Simulation summary

We ran r2SCAN on Cu₂Ga₃Al₃TeS₉ [P1, No. 1] and found that its unit-cell volume is 379.6 Å³ and its number of formula units Z is 1.
We ran r2SCAN on YMgPd₅Si₂ [P4/mmm, No. 123] and found that its unit cell volume is 149.4 Å³ and its number of atoms in the cell is 9.
We ran PET-OMat-S (machine-learned potential) on Mo₃RuPt₂Si₃ [P3m1, No. 156] and found that its cell volume V (9 atoms) is 151.9 Å³.
We ran r2SCAN on rubidium hydroxide [Amm2, No. 38] and found that its unit cell volume (6 atoms) is 97.80 Å³.
When Fe₃V₂O₈(AsO₄) [Cmcm, No. 63] is calculated with r2SCAN+U, the conventional cell volume (Z = 4) is 853.2 Å³.
We ran PET-OMat-S (machine-learned potential) on V₃Mn₂Co [P4/mmm, No. 123] and found that its cell volume V is 71.50 Å³ and its number of atoms in the cell is 6.
When MoRu₂Zn [Fm3̄m, No. 225] is calculated with r2SCAN, the cell volume is 223.8 Å³, the number of formula units Z is 4 and the volume per atom is 13.99 Å³.
We ran rigid-ion Morse (force field) on ordered Ba₀.₅Sr₀.₅GeO₃ [Fm3̄m, No. 225] and found that its conventional cell volume is 465.1 Å³, its number of atoms in the cell is 40 and its volume per atom is 11.63 Å³.